With r2SCAN+rVV10, we obtain for K5AsS4F2 in Amm2 a heat of formation of -1.6 eV per atom.

Calculations on cubic Sr4MnSn3O12 in Im-3m with r2SCAN+U yield a calculated energy gap including spin-orbit interaction of 2.13 eV.

Calculations on LaCo12B6 in R-3m with r2SCAN+SOC yield an orbital magnetic moment of lanthanum with spins along c of -0.003 μ_B.

With DFT-r2SCAN, we obtain for tetragonal MoFeNiPt in I-4m2 an average Bader charge of Mo of 0.77 e, an average Bader charge of Fe of 0.40 e, an average Bader charge of Ni of -0.10 e and an average Bader charge of Pt of -1.08 e.